Computed values

Within r2SCAN meta-GGA, Ca2Pd3Sn (No. 166) is found to have a permittivity at 633 nm (ε1) of -10 and a permittivity at 633 nm (ε2) of 13.

Ag12ZnSn3 (P4/mmm) was studied in r2SCAN meta-GGA, where its permittivity at 633 nm (ε1) equals -18 and its permittivity at 633 nm (ε2) equals 6.7.